We ran HSE with spin-orbit coupling, exact exchange interpolated by composition on Ga3InAs4 deformed to +1.35% strain and found that its height of the lowest side valley (X or L) is 0.586 eV. We ran r2SCAN+rVV10 on LaTiO3(OH) (Aem2, no. 39) and found that its density is 4.95 g/cc, its energy above the convex hull of competing phases is 109 meV/atom and its atomisation energy per atom is 6.30 eV atom⁻¹.